Simulation summary

Within r2SCAN with HSE06 band edges, a S vacancy (V_S) in Li2SrGeS4 (I-42m, No. 121) (growth conditions giving the lowest defect formation energy) (remark: further charges may be stable) is found to have a formation energy in the +2 charge state with the Fermi level at the valence band maximum of -0.62 eV, a formation energy in the +1 charge state with the Fermi level at the valence band maximum of 0.28 eV and a formation energy in the 0 charge state with the Fermi level at the valence band maximum of 1.40 eV.
Within r2SCAN with HSE06 band edges, O vacancy in BaAlNbO5 (C2/c) (site 8f at 0.2 0.43 0.9, in the growth that favours it most) (remark: further charges may be stable) is found to have a formation energy in the +2 charge state with the Fermi level at the valence band maximum of -6.41 eV and a formation energy in the +1 charge state with the Fermi level at the valence band maximum of -2.71 eV.
Within r2SCAN with HSE06 band edges, antisite Lu on the Cu sublattice (Lu_Cu) in SrLuCuS3 (Cmcm, No. 63) (growth conditions giving the lowest defect formation energy) (remark: further charges may be stable) is found to have a formation energy in the +2 charge state with the Fermi level at the valence band maximum of 0.91 eV, a formation energy in the +1 charge state with the Fermi level at the valence band maximum of 3.02 eV and a formation energy in the 0 charge state with the Fermi level at the valence band maximum of 5.25 eV.
Within r2SCAN with HSE06 band edges, an O vacancy (V_O) in scandium dioxide (ScO2) (C2/m, No. 12) (chemical potentials from equilibrium with the compound's decomposition products, position 4i, (x, y, z) = (0.4, 0, 0.55)) (remark: further charges may be stable) is found to have a formation energy in the 0 charge state with the Fermi level at the valence band maximum of 0.72 eV.
Within r2SCAN with HSE06 band edges, antisite Hg on the Ag sublattice (Hg_Ag) in Ag2HgSiS4 (Pmn21, No. 31) (growth conditions giving the lowest defect formation energy) is found to have a formation energy in the +1 charge state with the Fermi level at the valence band maximum of -0.62 eV, a formation energy in the 0 charge state with the Fermi level at the valence band maximum of 1.02 eV and a formation energy in the -1 charge state with the Fermi level at the valence band maximum of 2.66 eV.
Within r2SCAN+rVV10 with HSE06 band edges, S on Se's site in Ba2HfSe2S2 (I4/mmm) (in the growth that favours it most) (remark: further charges may be stable) is found to have a formation energy in the 0 charge state with the Fermi level at the valence band maximum of -0.06 eV and a formation energy in the -1 charge state with the Fermi level at the valence band maximum of 1.97 eV.
Within r2SCAN+rVV10 with HSE06 band edges, a substitutional Pb impurity at the Bi site (Pb_Bi) in tellurobismuthite (bismuth telluride) (growth conditions giving the lowest defect formation energy) is found to have a formation energy in the 0 charge state with the Fermi level at the valence band maximum of 0.49 eV and a formation energy in the -1 charge state with the Fermi level at the valence band maximum of 0.49 eV.
Within r2SCAN with HSE06 band edges, a B vacancy (V_B) in takedaite (calcium orthoborate) (growth conditions giving the lowest defect formation energy) is found to have a formation energy in the +2 charge state with the Fermi level at the valence band maximum of 0.42 eV, a formation energy in the +1 charge state with the Fermi level at the valence band maximum of 1.19 eV, a formation energy in the 0 charge state with the Fermi level at the valence band maximum of 3.53 eV, a formation energy in the -1 charge state with the Fermi level at the valence band maximum of 5.88 eV, a formation energy in the -2 charge state with the Fermi level at the valence band maximum of 8.94 eV and a formation energy in the -3 charge state with the Fermi level at the valence band maximum of 12.08 eV.
A substitutional P impurity at the N site (P_N) in Al2(CN2)3 (R-3c, No. 167) (at the chemical potentials of the host's decomposition phases) was studied in r2SCAN with HSE06 band edges (remark: further charges may be stable), where its formation energy in the +3 charge state with the Fermi level at the valence band maximum equals 1.72 eV, its formation energy in the +2 charge state with the Fermi level at the valence band maximum equals 2.00 eV, its formation energy in the +1 charge state with the Fermi level at the valence band maximum equals 2.86 eV, its formation energy in the 0 charge state with the Fermi level at the valence band maximum equals 4.39 eV and its formation energy in the -1 charge state with the Fermi level at the valence band maximum equals 8.63 eV.
Within r2SCAN+rVV10 with HSE06 band edges, interstitial O in α-V2O5 (Pmmn) (in the growth that favours it most) (remark: further charges may be stable) is found to have a formation energy in the 0 charge state with the Fermi level at the valence band maximum of 1.85 eV and a formation energy in the -2 charge state with the Fermi level at the valence band maximum of 7.11 eV.
Within r2SCAN with HSE06 band edges, a substitutional F impurity at the O site (F_O) in 2H-barium nickelate (growth conditions giving the lowest defect formation energy) (remark: further charges may be stable) is found to have a formation energy in the +1 charge state with the Fermi level at the valence band maximum of -0.86 eV and a formation energy in the 0 charge state with the Fermi level at the valence band maximum of 0.93 eV.
F on O's site in Ag6SiO4(SeO4) (I41/amd) (site 16h at 0 0.06 0.82, in equilibrium with the phases into which the crystal would decompose) was studied in r2SCAN with HSE06 band edges (remark: further charges may be stable), where its formation energy in the +1 charge state with the Fermi level at the valence band maximum equals 0.52 eV.
An O vacancy (V_O) in CaNb2O4 (Pbcm, No. 57) (Wyckoff position 4d (0.49, 0.64, 0.25), growth conditions most favorable for the defect) was studied in r2SCAN with HSE06 band edges, where its formation energy in the 0 charge state with the Fermi level at the valence band maximum equals 1.19 eV, its formation energy in the -1 charge state with the Fermi level at the valence band maximum equals 2.60 eV and its formation energy in the -2 charge state with the Fermi level at the valence band maximum equals 4.55 eV.
Within r2SCAN with HSE06 band edges, an Au vacancy (V_Au) in gold(III) oxide (Au2O3) (Fdd2, No. 43) (at the chemical potentials of the host's decomposition phases) (remark: further charges may be stable) is found to have a formation energy in the +1 charge state with the Fermi level at the valence band maximum of 2.42 eV, a formation energy in the 0 charge state with the Fermi level at the valence band maximum of 3.36 eV, a formation energy in the -1 charge state with the Fermi level at the valence band maximum of 4.83 eV, a formation energy in the -2 charge state with the Fermi level at the valence band maximum of 6.73 eV and a formation energy in the -3 charge state with the Fermi level at the valence band maximum of 9.53 eV.
Within r2SCAN with HSE06 band edges, a Ti self-interstitial (Ti_i) in LiNbO3-type zinc metatitanate (R3c, No. 161) (growth conditions giving the lowest defect formation energy) (remark: further charges may be stable) is found to have a formation energy in the +3 charge state with the Fermi level at the valence band maximum of -6.88 eV and a formation energy in the +2 charge state with the Fermi level at the valence band maximum of -3.56 eV.
Within r2SCAN with HSE06 band edges, antisite N on the B sublattice (N_B) in Al7BN8 (Cm, No. 8) (growth conditions giving the lowest defect formation energy) is found to have a formation energy in the +2 charge state with the Fermi level at the valence band maximum of 3.80 eV, a formation energy in the +1 charge state with the Fermi level at the valence band maximum of 4.72 eV, a formation energy in the 0 charge state with the Fermi level at the valence band maximum of 6.66 eV, a formation energy in the -1 charge state with the Fermi level at the valence band maximum of 8.64 eV and a formation energy in the -2 charge state with the Fermi level at the valence band maximum of 12.29 eV.
A substitutional Sb impurity at the Sn site (Sb_Sn) in TiSnO3 (P21/m, No. 11) (growth conditions giving the lowest defect formation energy) was studied in r2SCAN+rVV10 with HSE06 band edges (remark: further charges may be stable), where its formation energy in the 0 charge state with the Fermi level at the valence band maximum equals 1.60 eV, its formation energy in the -1 charge state with the Fermi level at the valence band maximum equals 4.50 eV, its formation energy in the -2 charge state with the Fermi level at the valence band maximum equals 6.81 eV and its formation energy in the -3 charge state with the Fermi level at the valence band maximum equals 9.39 eV.
Antisite In on the Y sublattice (In_Y) in YInF6 (Fm-3m, No. 225) (growth conditions giving the lowest defect formation energy) was studied in r2SCAN with HSE06 band edges, where its formation energy in the 0 charge state with the Fermi level at the valence band maximum equals -0.09 eV, its formation energy in the -1 charge state with the Fermi level at the valence band maximum equals 7.63 eV and its formation energy in the -2 charge state with the Fermi level at the valence band maximum equals 15.98 eV.
A K self-interstitial (K_i) in potassium hydride (KH) (Fm-3m, No. 225) (at the chemical potentials of the host's decomposition phases) was studied in r2SCAN with HSE06 band edges, where its formation energy in the +1 charge state with the Fermi level at the valence band maximum equals -1.10 eV and its formation energy in the 0 charge state with the Fermi level at the valence band maximum equals 3.26 eV.
Within r2SCAN+rVV10 with HSE06 band edges, a substitutional As impurity at the Ge site (As_Ge) in layered monoclinic germanium disulfide (4e position (0.34, 0.5, 0.7), grown under conditions most conducive to this defect) is found to have a formation energy in the +1 charge state with the Fermi level at the valence band maximum of -0.62 eV, a formation energy in the 0 charge state with the Fermi level at the valence band maximum of 1.00 eV and a formation energy in the -1 charge state with the Fermi level at the valence band maximum of 3.16 eV.
Within r2SCAN+rVV10 with HSE06 band edges, an Au vacancy (V_Au) in AgAuTeSe3 (P21/m, No. 11) (growth conditions giving the lowest defect formation energy) (remark: further charges may be stable) is found to have a formation energy in the +1 charge state with the Fermi level at the valence band maximum of 0.95 eV, a formation energy in the -1 charge state with the Fermi level at the valence band maximum of 1.26 eV and a formation energy in the -2 charge state with the Fermi level at the valence band maximum of 2.15 eV.
Within r2SCAN with HSE06 band edges, interstitial H in M-YTaO4 (C2/c) (in the growth that favours it most) is found to have a formation energy in the +1 charge state with the Fermi level at the valence band maximum of -1.98 eV and a formation energy in the -1 charge state with the Fermi level at the valence band maximum of 6.13 eV.
Cl on S's site in PtS (P42/m) (in the growth that favours it most) was studied in r2SCAN with HSE06 band edges, where its formation energy in the +1 charge state with the Fermi level at the valence band maximum equals 0.66 eV and its formation energy in the 0 charge state with the Fermi level at the valence band maximum equals 1.87 eV.
Within r2SCAN with HSE06 band edges, antisite Si on the N sublattice (Si_N) in YSi3N5 (P212121, No. 19) (Wyckoff position 4a at (0.18, 0.7, 0.7), chemical potentials most favourable to the defect) (remark: further charges may be stable) is found to have a formation energy in the +3 charge state with the Fermi level at the valence band maximum of -1.40 eV, a formation energy in the +1 charge state with the Fermi level at the valence band maximum of 1.54 eV, a formation energy in the 0 charge state with the Fermi level at the valence band maximum of 4.54 eV and a formation energy in the -1 charge state with the Fermi level at the valence band maximum of 7.26 eV.